GeLa2Rh4Sn3 in #115; DFT (r2SCAN); 450 nm reflectance: 45 %; 550 nm reflectance: 49 %; 633 nm reflectance: 47 %; 650 nm reflectance: 47 %
As16Te3 in #166; r²SCAN+rVV10; 450 nm reflectance: 65 %; 550 nm reflectance: 61 %; 633 nm reflectance: 60 %; 650 nm reflectance: 60 %